- Cs2MnSnS4 (Fddd): r2SCAN+rVV10 me*[100] 0.43 m0, electron effective mass me* along the c direction 0.52 m0, effective electron mass in the b direction 0.54 m0
- SmNb4S8 (P6_3/mmc): r2SCAN meta-GGA incompressibility 76 GPa
- Ti (0001)/NaF (110): r2SCAN+rVV10 (remark: this method failed a lab check: a work of adhesion's change between two substrates) separation work 1.36 J m-2, W_adh (upper limit 2 × metal surface energy) 1.36 J m-2, Young's contact angle 116 deg
- Al2Si2TeSe (P2/m): rev-vdW-DF2 formation energy from the elements -0.38 eV/atom
- Ti2RhAu (I4/mmm): r2SCAN meta-GGA formation energy from the elements -0.58 eV/atom
- GaAlCrF6 (C2): r2SCAN+U absolute difference between majority- and minority-spin VBM energies 1.86 eV, opposite-spin conduction band edge above the CBM 0.71 eV
- Fe2AuC (C2/m): r2SCAN+rVV10 density of states N(E) averaged over approximately EF ± 0.4 eV 0.569 states/eV per atom, DOS spin polarization near EF -61.10 %, largest atomic spin magnetic moment 1.915 μ_B
- Zn3SeS2 (Cc), temperature: 300, grain: 20, mass of: S, mass: 79.0: Boltzmann equation in r2SCAN, with S's mass set to 79 Γ_4ph/Γ_total of heat-carrying phonons at 300 K (r2SCAN, BTE, mass of one element changed) 15.2 %, phonon MFP at 50% κL accumulation at 300 K from the r2SCAN BTE with the atomic mass of one element modified 115.6 nm, lattice thermal conductivity along the a axis at 300 K from the Boltzmann transport equation in r2SCAN with the atomic mass of one element changed 19.69 W/m·K, b-direction κph at 300 K from the Peierls–Boltzmann equation at the r²SCAN level, with one element assigned a different atomic mass 17.94 W/m·K, κph ∥ c (300 K, phonon BTE, DFT-r2SCAN, modified mass for one element) 19.47 W/m·K, κl,avg (T = 300 K, grain size 20 nm, BTE/r2SCAN, mass of one species altered) 4.54 W/m·K